First-principles data

Task: estimate the DFT-r2SCAN result for CsK2LaV2O8 (P21/m).
Answer: formation energy from the elements -2.8 eV/atom

Task: estimate the DFT-HSE06 result for Ca4Zn3In (I4/mmm, No. 139) (remark: doubtful: it includes the strain energy of another functional's geometry).
Answer: formation energy from the elements -0.3 eV/atom

Q: What does DFT-r2SCAN give for TbRhGe (Pnma)?
A: The formation energy from the elements is -1.1 eV/atom.

Q: What does r2SCAN+rVV10 give for a random substitutional alloy of Ag0.1Cu0.9InTe2 (I-42d, No. 122)?
A: The formation energy from the elements is -0.3 eV/atom.

Task: estimate the r2SCAN+rVV10 result for VFe4AlSi2 (R-3m, No. 166).
Answer: formation energy from the elements -0.4 eV/atom

Task: estimate the DFT (LDA) result for Cu3TaSe4 (I-42m) (remark: doubtful: it includes the strain energy of another functional's geometry).
Answer: formation energy from the elements -0.1 eV/atom

Q: What does r2SCAN+D3 give for farringtonite (magnesium orthophosphate)?
A: The formation energy from the elements is -2.9 eV/atom.
Experiment gives it a formation enthalpy of -3780.7 kJ/mol (farringtonite, 298 K).

Task: estimate the DFT-r2SCAN result for Cu2RhTiO6 (Pnn2, No. 34).
Answer: formation energy from the elements -1.5 eV/atom

Q: What does r2SCAN+rVV10 give for CsAsCl4 (P2_1, No. 4)?
A: The formation energy from the elements is -1.4 eV/atom.

Task: estimate the r2SCAN+U+rVV10 result for CaV2O5 (Pmmn, No. 59).
Answer: formation energy from the elements -2.8 eV/atom

Q: What does BEEF-vdW give for Li3Ga (Fm-3m, No. 225)?
A: The formation energy from the elements is -0.2 eV/atom.

Task: estimate the DFT-r2SCAN result for Cu2Sb2Se5 (C2/m) (remark: doubtful: it includes the strain energy of another functional's geometry).
Answer: formation energy from the elements -0.2 eV/atom

Task: estimate the DFT-r2SCAN result for ZrSi2O6 (C2/m, No. 12).
Answer: formation energy from the elements -3.1 eV/atom

Q: What does DFT-r2SCAN give for ScRh4PdGa2 (P4/mmm, No. 123)?
A: The formation energy from the elements is -0.7 eV/atom.

Task: estimate the optB86b-vdW result for vanadium trichloride (R-3, No. 148).
Answer: formation energy from the elements -1.5 eV/atom
Experimentally, VCl3 (R-3) has a formation enthalpy of -137 kcal/mol (298 K).

Q: What does DFT-HSE06 give for MgCd6S7 (R3m, No. 160)?
A: The formation energy from the elements is -0.9 eV/atom.

Q: What does r2SCAN+U+rVV10 give for KYVBr6 (P-31c, No. 163)?
A: The formation energy from the elements is -1.8 eV/atom.

Q: What does r2SCAN+rVV10 give for Ba6Pd2Cu (C2/m, No. 12)?
A: The formation energy from the elements is -0.2 eV/atom.

Task: estimate the r2SCAN+U result for MnFeIn2O6 (Ibca).
Answer: formation energy from the elements -1.8 eV/atom

Q: What does DFT-r2SCAN give for CePtGe (Pmmn, No. 59)?
A: The formation energy from the elements is -1.2 eV/atom.

Task: estimate the MACE-MPA-0 (machine-learned potential) result for B4N2PAs (P3m1, No. 156).
Answer: formation energy from the elements -0.1 eV/atom

Q: What does PET-OMAD-S (machine-learned potential) give for Be3HgS4 (P-43m, No. 215)?
A: The formation energy from the elements is -0.8 eV/atom.

Task: estimate the DFT-PBEsol result for orthorhombic europic fluoride.
Answer: formation energy from the elements -3.7 eV/atom
Experiment gives it a formation enthalpy of -1571 kJ/mol (298 K).

Q: What does revPBE give for aluminium nitride (F-43m, No. 216)?
A: The formation energy from the elements is -1.2 eV/atom.
When AlN (P63mc) is measured, the formation enthalpy is -76.1 kcal/mol, or -1.65 eV/atom (298 K, dissociation pressure).

Task: estimate the BEEF-vdW result for K2SnSeTe (P2_1/m, No. 11).
Answer: formation energy from the elements -0.9 eV/atom

Task: estimate the BEEF-vdW result for HfSiP2 (Pm).
Answer: formation energy from the elements -0.7 eV/atom

Task: estimate the vdW-DF2 result for Ge2ZrF8 (C2/m) (remark: doubtful: it relaxed to a cell whose proportions differ from the given one's by over 8%).
Answer: formation energy from the elements -3.1 eV/atom

Q: What does DFT (LDA) give for Pt2PdSn6 (P-3m1, No. 164) (remark: doubtful: it includes the strain energy of another functional's geometry)?
A: The formation energy from the elements is -0.5 eV/atom.

Q: What does DFT-PBEsol give for ordered PbSbO2I0.5Cl0.5 (Amm2, No. 38)?
A: The formation energy from the elements is -1.3 eV/atom.

Task: estimate the r2SCAN+U+rVV10 result for lead manganite (P2/c, No. 13).
Answer: formation energy from the elements -1.5 eV/atom

Task: estimate the DFT-r2SCAN result for PbZr3O2 (C2/m, No. 12).
Answer: formation energy from the elements -2.0 eV/atom

Task: estimate the r2SCAN+rVV10 result for C6H2O2N2Cl2 (P-1, No. 2).
Answer: formation energy from the elements 0.0 eV/atom